We ran r2SCAN+rVV10 on triclinic C₆H₁₂N₂O₇P₂ (space group P1̄) and found that its cell volume (Z = 2) is 523.2 Å³.
When hexagonal GeMg₄Pd₂Sn (space group P6̄m2) is calculated with PET-MAD-S 1.6 (machine-learned potential), the volume of the conventional unit cell is 151.9 Å³ and the number of formula units Z is 1.
When monoclinic C₁₉H₁₆O₂ (space group P2₁) is calculated with r2SCAN+rVV10, the cell volume V (Z = 2) is 694.1 Å³.
We ran r2SCAN on Zr2CAl MAX phase (space group P63/mmc) and found that its volume of the conventional unit cell (Z = 2) is 139.2 Å³.